DFT results

When NiLi₃ [P4/mmm, No. 123] is calculated with PET-OMat-S (machine-learned potential), the unit cell volume (Z = 1) is 57.76 Å³.